{"formula": "ZrCoKS3", "sg": "No. 11", "xc": "r2SCAN shifted to the HSE06 gap", "refractive index n (λ → ∞)": 2.73, "high-frequency dielectric constant ε∞": 7.43, "refractive index at 589 nm": 2.88, "optical anisotropy Δn in the long-wavelength limit": 0.737, "birefringence at a wavelength of 589 nm": 0.692, "direct optical absorption onset E_onset at 1 μm⁻¹ [eV]": 1.17}